Computed values

Q: What does r2SCAN give for ScPt2Si (Cmcm)?
A: The vibrational contribution to the entropy at 50 K is 15.2 J/(mol K), the vibrational contribution to the entropy at 100 K is 46.0 J/(mol K), the vibrational contribution to the entropy at 200 K is 96.4 J/(mol K), the vibrational contribution to the entropy at 298 K is 131.6 J/(mol K), the vibrational contribution to the entropy at 600 K is 198.0 J/(mol K) and the vibrational contribution to the entropy at 1000 K is 248.4 J/(mol K).